First-principles data

We ran r2SCAN+rVV10 on K2BaHgBi2 (Pmc21) (remark: only rough, in a semimetal) and found that its middle principal plasma frequency normalised by the highest is 0.65.